Calculated properties

r2SCAN+rVV10, averaged at 300 K predicts that ordered MnI₁.₅Br₀.₅ [P3m1, no. 156] has a mean hole mass of 1.63 mₑ.
r2SCAN+rVV10 gives CuMnF4 [P-1] a largest atomic moment of 4.08 μB, a magnetisation of 0.00 T and a lead of parallel spins over the best other order of -35 meV per magnetic atom.